Q: What does r²SCAN give for YZrIr4 (space group #216)?
A: The spectral reflectance R(λ) at 450 nm is 70 %, the spectral reflectance R(λ) at 550 nm is 69 %, the spectral reflectance R(λ) at 633 nm is 66 % and the spectral reflectance R(λ) at 650 nm is 66 %.

Q: What does r²SCAN give for Ni2Ga2Si (space group #164)?
A: The spectral reflectance R(λ) at 450 nm is 46 %, the spectral reflectance R(λ) at 550 nm is 49 %, the spectral reflectance R(λ) at 633 nm is 50 % and the spectral reflectance R(λ) at 650 nm is 50 %.